* FeSi (Pm-3m): LDA unit cell volume (Z = 1) 19.83 Å³, volume per atom 9.913 Å³
* Mn6C (P-31m): MS-PBEl unit cell volume (Z = 1) 68.57 Å³, volume per atom 9.796 Å³
* Mg6PdRh2 (P-3m1): r2SCAN+SOC unit cell volume 150.4 Å³, number of formula units Z 1
* In4S3Se2Te (Cm): rev-vdW-DF2 unit cell volume 509.9 Å³, number of formula units Z 2, volume per atom 25.49 Å³
* A15 Nb3Sn (Pm-3n): LDA unit cell volume (8 atoms) 141.4 Å³
* Ga2O5SrZn (C2): r2SCAN+D4 unit cell volume 227.9 Å³, number of formula units Z 2
* MgTe3Zn2 (Imm2): MACE-MPA-0 (machine-learned potential) unit cell volume (12 atoms) 376.7 Å³
* SrRu2O6 (P-31m): r²SCAN unit cell volume 122.3 Å³, number of atoms in the cell 9
* rhodplumsite (Pb2Rh3S2): r2SCAN+rVV10 unit cell volume (hexagonal axes, Z = 3) 393.8 Å³
* Fe5Co6Al (Immm): r²SCAN unit cell volume (Z = 2) 274.1 Å³
* Cd5Zn3Se4Te4 (R3m): PBEsol unit cell volume (hexagonal axes, 48 atoms) 1381 Å³
* MoO6Zr2 (P-1): r2SCAN+U unit cell volume 102.2 Å³, number of formula units Z 1, volume per atom 11.36 Å³